First-principles data

According to DFT (r2SCAN), PdAs (space group Fm-3m) has a net magnetic moment μ of 0.00 μ_B/atom. According to r2SCAN+rVV10, GeP2 (space group P-421m) has a net magnetic moment μ of 0.00 μ_B/atom.